First-principles data

La<sub>8</sub>Ge<sub>3</sub>SbTe<sub>4</sub> in R-3m was studied in r2SCAN+rVV10, where its per-atom electron population of the occupied La(5d) states equals 2.0, its per-atom electron population of the occupied La(4f) states equals 0.1, its normalized first moment of the occupied La 4f projected density of states about E<sub>F</sub> equals -1.71 eV, its per-atom electron population of the occupied Ge(4s) states equals 1.4, its normalized first moment of the occupied Ge 4s projected density of states about E<sub>F</sub> equals -7.47 eV and its per-atom electron population of the occupied Ge(4p) states equals 3.1.
Within r2SCAN+rVV10, C14H12N6S2 in P-1 is found to have a per-atom electron population of the occupied S(3p) states of 3.8 and a centroid of the occupied S 3p PDOS (E<sub>VBM</sub> = 0) of -3.83 eV.
Within r2SCAN+U, TaCrInO<sub>6</sub> in P4<sub>2</sub>nm is found to have a per-atom electron population of the occupied In(5s) states of 0.5, a centroid of the occupied In 5s PDOS (E<sub>VBM</sub> = 0) of -5.65 eV, a per-atom electron population of the occupied In(5p) states of 0.7, a centroid of the occupied In 5p PDOS (E<sub>VBM</sub> = 0) of -4.10 eV, a per-atom electron population of the occupied Cr(3d) states of 3.9 and a centroid of the occupied Cr 3d PDOS (E<sub>VBM</sub> = 0) of -3.09 eV.
Ga<sub>4</sub>Zn<sub>3</sub>Ba in P4/mmm was studied in DFT-r2SCAN, where its per-atom electron population of the occupied Ba(5p) states equals 6.0, its normalized first moment of the occupied Ba 5p projected density of states about E<sub>F</sub> equals -13.37 eV, its per-atom electron population of the occupied Zn(3d) states equals 9.9, its normalized first moment of the occupied Zn 3d projected density of states about E<sub>F</sub> equals -7.47 eV, its per-atom electron population of the occupied Ga(4s) states equals 1.4 and its normalized first moment of the occupied Ga 4s projected density of states about E<sub>F</sub> equals -5.80 eV.
Within DFT-r2SCAN, Ta<sub>2</sub>CuTe<sub>4</sub> in Pm is found to have a per-atom electron population of the occupied Cu(3d) states of 9.8, a normalized first moment of the occupied Cu 3d projected density of states about E<sub>F</sub> of -2.74 eV, a per-atom electron population of the occupied Ta(5d) states of 4.1, a normalized first moment of the occupied Ta 5d projected density of states about E<sub>F</sub> of -2.36 eV, a per-atom electron population of the occupied Te(5s) states of 1.8 and a normalized first moment of the occupied Te 5s projected density of states about E<sub>F</sub> of -11.67 eV.
CrCs<sub>2</sub>Cl<sub>6</sub> in P6<sub>3</sub>mc was studied in r2SCAN+U+rVV10, where its per-atom electron population of the occupied Cs(5p) states equals 6.0, its centroid of the occupied Cs 5p PDOS (E<sub>VBM</sub> = 0) equals -5.83 eV, its per-atom electron population of the occupied Cr(3d) states equals 4.5, its centroid of the occupied Cr 3d PDOS (E<sub>VBM</sub> = 0) equals -2.63 eV, its per-atom electron population of the occupied Cl(3p) states equals 5.5 and its centroid of the occupied Cl 3p PDOS (E<sub>VBM</sub> = 0) equals -1.43 eV.
Within DFT-r2SCAN, Pd<sub>8</sub>Ca<sub>3</sub>Sb in R3m is found to have a per-atom electron population of the occupied Pd(4d) states of 9.4, a normalized first moment of the occupied Pd 4d projected density of states about E<sub>F</sub> of -2.73 eV, a per-atom electron population of the occupied Sb(5s) states of 1.8, a normalized first moment of the occupied Sb 5s projected density of states about E<sub>F</sub> of -9.39 eV, a per-atom electron population of the occupied Sb(5p) states of 3.5 and a normalized first moment of the occupied Sb 5p projected density of states about E<sub>F</sub> of -3.51 eV.
AuCu<sub>6</sub>Ge<sub>2</sub> in Immm was studied in DFT-r2SCAN, where its per-atom electron population of the occupied Cu(3d) states equals 9.8, its normalized first moment of the occupied Cu 3d projected density of states about E<sub>F</sub> equals -3.13 eV, its per-atom electron population of the occupied Au(5d) states equals 9.7, its normalized first moment of the occupied Au 5d projected density of states about E<sub>F</sub> equals -4.81 eV, its per-atom electron population of the occupied Ge(4s) states equals 1.6 and its normalized first moment of the occupied Ge 4s projected density of states about E<sub>F</sub> equals -8.86 eV.
CmHCl<sub>2</sub> in R3m was studied in r2SCAN+rVV10, where its number of electrons in occupied 6d states per curium atom equals 1.8, its number of electrons in occupied 5f states per curium atom equals 7.1, its centre of the filled Cm 5f band with respect to the valence band maximum equals -1.68 eV, its per-atom electron population of the occupied H(1s) states equals 1.1, its centroid of the occupied H 1s PDOS (E<sub>VBM</sub> = 0) equals -2.14 eV and its per-atom electron population of the occupied Cl(3p) states equals 5.3.
Within DFT-r2SCAN, Au<sub>3</sub>Cu<sub>2</sub>Pd<sub>3</sub> in Immm is found to have a per-atom electron population of the occupied Pd(4d) states of 9.5, a normalized first moment of the occupied Pd 4d projected density of states about E<sub>F</sub> of -2.22 eV, a per-atom electron population of the occupied Cu(3d) states of 9.8, a normalized first moment of the occupied Cu 3d projected density of states about E<sub>F</sub> of -2.15 eV, a per-atom electron population of the occupied Au(5d) states of 9.7 and a normalized first moment of the occupied Au 5d projected density of states about E<sub>F</sub> of -4.19 eV.
Within r2SCAN+rVV10, C15H15FN2O2 in P-1 is found to have a per-atom electron population of the occupied C(2p) states of 2.7, a centroid of the occupied C 2p PDOS (E<sub>VBM</sub> = 0) of -5.26 eV, a per-atom electron population of the occupied H(1s) states of 0.6, a centroid of the occupied H 1s PDOS (E<sub>VBM</sub> = 0) of -5.81 eV, a per-atom electron population of the occupied O(2p) states of 4.4 and a centroid of the occupied O 2p PDOS (E<sub>VBM</sub> = 0) of -4.05 eV.
Within r2SCAN+rVV10, CoN<sub>2</sub>F<sub>2</sub> in P-3m1 is found to have a per-atom electron population of the occupied Co(3d) states of 7.2, a centroid of the occupied Co 3d PDOS (E<sub>VBM</sub> = 0) of -1.86 eV, a per-atom electron population of the occupied N(2p) states of 3.0, a centroid of the occupied N 2p PDOS (E<sub>VBM</sub> = 0) of -6.23 eV, a per-atom electron population of the occupied F(2p) states of 5.7 and a centroid of the occupied F 2p PDOS (E<sub>VBM</sub> = 0) of -5.18 eV.